* C₁₆H₂₄CoKO₁₀ (R3): r²SCAN + spin-orbit coupling hole-band spin splitting 4 meV, energy separation of the spin-split conduction bands 9 meV, spin-splitting coefficient αCB 0.06 eV Å
* Ag3AlSe3 (P21/c): r²SCAN + spin-orbit coupling hole-band spin splitting 0.00 meV, linear spin-splitting coefficient for holes 0.00 eV Å, energy separation of the spin-split conduction bands 0.00 meV, spin-splitting coefficient αCB 0.00 eV Å
* CsAs₄O₆Br (P6/mmm): r²SCAN + spin-orbit coupling hole-band spin splitting 0.00 meV, linear spin-splitting coefficient for holes 0.00 eV Å, energy separation of the spin-split conduction bands 0.00 meV, spin-splitting coefficient αCB 0.00 eV Å
* Rb₄HI₂Cl (P2/m): r²SCAN + spin-orbit coupling hole-band spin splitting 0.00 meV, linear spin-splitting coefficient for holes 0.00 eV Å, energy separation of the spin-split conduction bands 0.00 meV, spin-splitting coefficient αCB 0.00 eV Å